{"formula": "ScNb₂B₆", "sg": "#191", "xc": "HSEsol", "cell volume [Å³]": 82.01, "number of formula units Z": 1, "volume per atom [Å³]": 9.112}
{"formula": "MnRuAs", "sg": "Pnma", "xc": "r2SCAN", "unit cell volume (Z = 4) [Å³]": 180.0}
{"formula": "La₂RhPd", "sg": "#123", "xc": "mBEEF", "unit cell volume [Å³]": 93.63, "number of formula units Z": 1}
{"formula": "La4PdCu3", "sg": "Pmm2", "xc": "r2SCAN", "cell volume [Å³]": 202.2, "number of atoms in the cell": 8, "volume per atom [Å³]": 25.28}
{"formula": "Co3Al2Se6", "sg": "R3", "xc": "r2SCAN", "cell volume (hexagonal axes, Z = 3) [Å³]": 776.8}
{"formula": "NbRuSb half-Heusler", "xc": "HSE06", "cell volume V (Z = 4) [Å³]": 229.2, "volume per atom [Å³]": 19.10}
{"formula": "TeAsI", "sg": "#11", "xc": "HSE06+D3(BJ)", "cell volume V (Z = 2) [Å³]": 182.1, "volume per atom [Å³]": 30.35}
{"formula": "RbBaCu₂F₈", "sg": "#82", "xc": "r2SCAN", "cell volume V (24 atoms) [Å³]": 365.8}
{"formula": "Mn₆IrNi", "sg": "#187", "xc": "r2SCAN", "volume of the unit cell (Z = 1) [Å³]": 87.49}
{"formula": "bismuth telluroiodide", "sg": "#156", "xc": "r²SCAN+D4", "unit-cell volume [Å³]": 117.1, "number of formula units Z": 1, "volume per atom [Å³]": 39.05}
{"formula": "GaTiTaO₆", "sg": "#102", "xc": "r2SCAN", "unit cell volume (Z = 2) [Å³]": 192.6}
{"formula": "Al4GaNPAs3", "sg": "Cm", "xc": "GFN1-xTB (tight binding)", "cell volume V [Å³]": 392.0, "number of formula units Z": 2}